Simulation summary

crystal	symmetry	theory	remark	heat of formation [eV/atom]
Fe7C3	P6_3mc	r2SCAN meta-GGA	-	0.20
Ir3Mg2Sb	P-3m1	HSE06 hybrid DFT	doubtful: it includes the strain energy of another functional's geometry	-0.46
BaAs3	P2_1/c	r2SCAN meta-GGA	-	-0.77
WNiS4	P2/c	HSE06 hybrid DFT	doubtful: the reference from which the result counts may be unsound	-0.27
Y6AsSe5	C2/m	r2SCAN meta-GGA	-	-2.01
YLa3Sb2	Ibam	r2SCAN+rVV10	-	-1.04
InAg2LaF8	P2/m	r2SCAN meta-GGA	-	-2.77
Cs3RbV2O7	C2/m	r2SCAN meta-GGA	-	-2.47
orthorhombic bismuth metasilicate	Cmc2_1	PBE0	-	-1.84
Hg3Cd3S2Se4	P1	DFT (PBEsol)	-	-0.40
ThCr2Si2-type Co2TlSe2	I4/mmm	r2SCAN meta-GGA	-	-0.27
Ga3Y2	Cmcm	AM05	doubtful: it includes the strain energy of another functional's geometry	-0.69